First-principles data

## Ti2PdSi2 (space group Immm, no. 71)
PBEsol+DMFT results
electronic heat capacity coefficient γ: 11.485 mJ/(mol K²)

## Ru3Ni2Co2 (space group C2/m)
PBEsol+DMFT results
electronic heat capacity coefficient γ: 35.973 mJ/(mol K²)

## BaFeP (space group P4/nmm, no. 129)
PBEsol+DMFT results
electronic heat capacity coefficient γ: 6.732 mJ/(mol K²)

## Y2IrCo3 (space group R-3m)
PBEsol+DMFT results
electronic heat capacity coefficient γ: 29.646 mJ/(mol K²)

## Fe2Mo (space group P63/mmc, no. 194)
PBEsol+DMFT results
electronic heat capacity coefficient γ: 19.578 mJ/(mol K²)

## TaNbFe2Ni4 (space group P4/mmm, no. 123), 1 + 1 superlattice
PBEsol+DMFT results
electronic heat capacity coefficient γ: 49.240 mJ/(mol K²)

## Pt4NiCu3 (space group P4/mmm, no. 123), -1.5% uniaxial strain along [100]
PBEsol+DMFT results
electronic heat capacity coefficient γ: 35.088 mJ/(mol K²)

## BaSr2RhO5 (space group Immm, no. 71)
PBEsol+DMFT results
electronic heat capacity coefficient γ: 19.863 mJ/(mol K²)

## Co3Al (space group P-6m2, no. 187), (11-20) slab, 6.4 Å film
PBEsol+DMFT results
electronic heat capacity coefficient γ: 87.60 mJ/(mol K²)

## ordered VSe0.5S0.5 (space group Pmc21, no. 26)
PBEsol+DMFT results
electronic heat capacity coefficient γ: 3.844 mJ/(mol K²)

## MoAg (space group R-3m)
PBEsol+DMFT results
electronic heat capacity coefficient γ: 4.040 mJ/(mol K²)

## Zr2IrNi (space group Amm2)
PBEsol+DMFT results
electronic heat capacity coefficient γ: 7.764 mJ/(mol K²)

## Ta3NbC5 (space group Cm, no. 8)
PBEsol+DMFT results
electronic heat capacity coefficient γ: 7.704 mJ/(mol K²)

## Ti4FeCo3 (space group P4/mmm, no. 123)
PBEsol+DMFT results
electronic heat capacity coefficient γ: 32.128 mJ/(mol K²)

## La2CoAg (space group P21/m), -0.75% uniaxial strain along [010]
PBEsol+DMFT results
electronic heat capacity coefficient γ: 7.752 mJ/(mol K²)

## Ni5MgAs (space group P4/mmm, no. 123)
PBEsol+DMFT results
electronic heat capacity coefficient γ: 19.558 mJ/(mol K²)

## ScCdPd4 (space group F-43m, no. 216)
PBEsol+DMFT results
electronic heat capacity coefficient γ: 5.802 mJ/(mol K²)

## Hf5Ti2N3 (space group R-3m, no. 166)
PBEsol+DMFT results
electronic heat capacity coefficient γ: 17.23 mJ/(mol K²)

## CoAg2AuIn2 (space group P3m1, no. 156), on the lattice of CoAg2CuIn2
PBEsol+DMFT results
electronic heat capacity coefficient γ: 51.750 mJ/(mol K²)

## Pd3In (space group Pm-3m, no. 221), +1.6% uniaxial strain along [110]
PBEsol+DMFT results
electronic heat capacity coefficient γ: 4.844 mJ/(mol K²)

## Ni3Au2Ga2 (space group R-3m, no. 166)
PBEsol+DMFT results
electronic heat capacity coefficient γ: 11.263 mJ/(mol K²)

## Rh6IrPt (space group P4/mmm, no. 123)
PBEsol+DMFT results
electronic heat capacity coefficient γ: 27.776 mJ/(mol K²)

## RuNiGaSi (space group Pmmm, no. 47)
PBEsol+DMFT results
electronic heat capacity coefficient γ: 5.352 mJ/(mol K²)

## Ti6O (space group Cmmm)
PBEsol+DMFT results
electronic heat capacity coefficient γ: 17.206 mJ/(mol K²)

## Sc2FePt (space group P4/mmm, no. 123), (110) slab, 4.5 Å film
PBEsol+DMFT results
electronic heat capacity coefficient γ: 7.800 mJ/(mol K²)

## Hf3V2C3N2 (space group I4/mmm, no. 139)
PBEsol+DMFT results
electronic heat capacity coefficient γ: 14.79 mJ/(mol K²)

## MoVSeTe3 (space group P3m1, no. 156)
PBEsol+DMFT results
electronic heat capacity coefficient γ: 25.248 mJ/(mol K²)

## Nb2Pd (space group C2/m, no. 12)
PBEsol+DMFT results
electronic heat capacity coefficient γ: 5.280 mJ/(mol K²)

## Rh2Sn3Ge (space group Fmm2)
PBEsol+DMFT results
electronic heat capacity coefficient γ: 6.048 mJ/(mol K²)

## Mo2V2STe7 (space group P3m1, no. 156)
PBEsol+DMFT results
electronic heat capacity coefficient γ: 47.64 mJ/(mol K²)

## CsCo2P2 (space group I4/mmm, no. 139), (101) slab, 14.1 Å film
PBEsol+DMFT results
electronic heat capacity coefficient γ: 14.105 mJ/(mol K²)

## SrCoGe2 (space group R-3m, no. 166)
PBEsol+DMFT results
electronic heat capacity coefficient γ: 10.640 mJ/(mol K²)